Computed values

## RbAg15Ga16Se24S8 (No. 1)
HSE results
cell volume (64 atoms): 1575 Å³

## AgCuHgSiSe4 (No. 82)
r²SCAN results
volume of the conventional unit cell: 385.4 Å³
number of atoms in the cell: 16

## TiHfNbC3 (No. 44)
r2SCAN+SOC results
volume of the unit cell: 135.4 Å³
number of formula units Z: 2
volume per atom: 11.29 Å³

## Mg4Pb4TeS3Se4 (No. 1)
r²SCAN results
unit cell volume: 393.6 Å³
number of formula units Z: 1
volume per atom: 24.60 Å³